{"compound": "monoclinic NiSb2F8", "space_group": "No. 15", "method": "r²SCAN+U", "remark": "without LO-TO splitting", "highest zone-center phonon frequency [cm-1]": 634}
{"compound": "orthorhombic MgNiRuGa", "space_group": "No. 47", "method": "r2SCAN meta-GGA", "nearest neighbours (Mg–Ni) [Å]": 2.57, "nearest neighbours (Ru–Ga) [Å]": 2.57}
{"compound": "monoclinic SrPuO5", "space_group": "No. 15", "method": "r2SCAN meta-GGA", "electron density of states mass [m_e]": 14, "effective density of conduction states at 300 K [per cm³]": 1.3e+21, "distance to the next conduction band of its spin [eV]": 0.00, "distance to the conduction bottom of the other spin [eV]": 0.25, "hole mass [m_e]": 1.7, "hole density of states mass [m_e]": 1.6}
{"compound": "tetragonal Cs2BiOF5", "space_group": "No. 107", "system": "in the Cs2VOF5 lattice", "method": "HSE06+BSE", "binding energy of the lowest direct exciton [eV]": 2.984}